Simulation summary

CoMn3N4 [C2/m], (101) surface / r2SCAN meta-GGA / E_vac − EF 3.7 eV